Computed values

## Ag3Au3Sn2 (space group C2/m, #12)
DFT (r2SCAN) results
density of states at the Fermi level with spin-orbit coupling: 0.30 per eV per atom

## Au3Zn5Zr2 (space group Cmc21, #36)
DFT (r2SCAN) results
density of states at the Fermi level with spin-orbit coupling: 0.42 per eV per atom

## Cu2Ge4La3Pt2 (space group Immm, #71)
DFT (r2SCAN) results
density of states at the Fermi level with spin-orbit coupling: 0.65 per eV per atom

## Ir2Mg2Sc (space group Cmmm, #65)
DFT (r2SCAN) results
density of states at the Fermi level with spin-orbit coupling: 0.31 per eV per atom
E_coh (SOC): 4.61 eV atom⁻¹

## HfPt12Sn3 (space group P4/mmm, #123)
DFT (r2SCAN) results
density of states at the Fermi level with spin-orbit coupling: 0.30 per eV per atom

## EuHg2 (space group P6/mmm, #191)
DFT (r2SCAN) results
density of states at the Fermi level with spin-orbit coupling: 1.00 per eV per atom

## Y3RhIr2Sn3 (space group P-62m)
DFT (r2SCAN) results
density of states at the Fermi level with spin-orbit coupling: 0.48 per eV per atom

## Ca2Ge4Ir3Ti (space group P-4m2, #115)
DFT (r2SCAN) results
density of states at the Fermi level with spin-orbit coupling: 0.56 per eV per atom

## Fe3Pt (space group Pm-3n)
DFT (r2SCAN) results
density of states at the Fermi level with spin-orbit coupling: 0.48 per eV per atom
E_coh (SOC): 4.95 eV atom⁻¹

## Al2Au3NiZr2 (space group P3m1, #156)
DFT (r2SCAN) results
density of states at the Fermi level with spin-orbit coupling: 0.44 per eV per atom

## PSe3Te4Y8 (space group R-3m, #166)
r2SCAN+rVV10 results
density of states at the Fermi level with spin-orbit coupling: 0.37 per eV per atom

## In8Sn3 (space group C2/m, #12)
DFT (r2SCAN) results
density of states at the Fermi level with spin-orbit coupling: 0.44 per eV per atom

## B4Ir3La2Pd2 (space group Fmmm, #69)
DFT (r2SCAN) results
density of states at the Fermi level with spin-orbit coupling: 0.38 per eV per atom

## C5Hf5Ti (space group C2/m, #12)
DFT (r2SCAN) results
density of states at the Fermi level with spin-orbit coupling: 0.29 per eV per atom
E_coh (SOC): 7.56 eV atom⁻¹

## AuPd8 (space group I4/mmm, #139)
DFT (r2SCAN) results
density of states at the Fermi level with spin-orbit coupling: 1.65 per eV per atom

## MoNb3Ta (space group Cm, #8)
DFT (r2SCAN) results
density of states at the Fermi level with spin-orbit coupling: 1.08 per eV per atom

## Mg2Au4ZnGe (space group R-3m)
DFT (r2SCAN) results
density of states at the Fermi level with spin-orbit coupling: 0.29 per eV per atom

## CuTaTi2 (space group P4/mmm, #123)
DFT (r2SCAN) results
density of states at the Fermi level with spin-orbit coupling: 1.06 per eV per atom
E_coh (SOC): 5.19 eV atom⁻¹

## Ir5La12Ni2 (space group C2/m, #12)
DFT (r2SCAN) results
density of states at the Fermi level with spin-orbit coupling: 0.79 per eV per atom
E_coh (SOC): 5.14 eV atom⁻¹

## Rb2Ag3PaBr12 (space group R-3m)
r2SCAN+rVV10 results
density of states at the Fermi level with spin-orbit coupling: 0.06 per eV per atom

## CoCu5Pt4 (space group P-1, #2)
DFT (r2SCAN) results
density of states at the Fermi level with spin-orbit coupling: 0.55 per eV per atom
E_coh (SOC): 4.60 eV atom⁻¹

## CaPd2Sb (space group R-3m, #166)
DFT (r2SCAN) results
density of states at the Fermi level with spin-orbit coupling: 0.45 per eV per atom

## Ag4Au4Bi (space group I4/mmm, #139)
DFT (r2SCAN) results
density of states at the Fermi level with spin-orbit coupling: 0.31 per eV per atom

## GaIr4TiZn2 (space group P4/mmm, #123)
DFT (r2SCAN) results
density of states at the Fermi level with spin-orbit coupling: 0.18 per eV per atom

## Ge2LaPt3 (space group C2/m, #12)
DFT (r2SCAN) results
density of states at the Fermi level with spin-orbit coupling: 0.51 per eV per atom

## Au8Zr (space group I4/mmm, #139)
DFT (r2SCAN) results
density of states at the Fermi level with spin-orbit coupling: 0.48 per eV per atom

## Ca7Sn6 (space group Pnma, #62)
DFT (r2SCAN) results
density of states at the Fermi level with spin-orbit coupling: 0.48 per eV per atom

## Mg6PtCu2 (space group Immm)
DFT (r2SCAN) results
density of states at the Fermi level with spin-orbit coupling: 0.37 per eV per atom
E_coh (SOC): 2.84 eV atom⁻¹

## Ba2CuPt3Zn4 (space group P-4m2, #115)
DFT (r2SCAN) results
density of states at the Fermi level with spin-orbit coupling: 0.37 per eV per atom

## PtS8V4 (space group P63/mmc, #194)
DFT (r2SCAN) results
density of states at the Fermi level with spin-orbit coupling: 0.41 per eV per atom
E_coh (SOC): 4.57 eV atom⁻¹

## Ni2SbSc5 (space group I4/mcm, #140)
DFT (r2SCAN) results
density of states at the Fermi level with spin-orbit coupling: 0.82 per eV per atom

## Hf3Te4 (space group P63/m, #176)
r2SCAN+rVV10 results
density of states at the Fermi level with spin-orbit coupling: 0.34 per eV per atom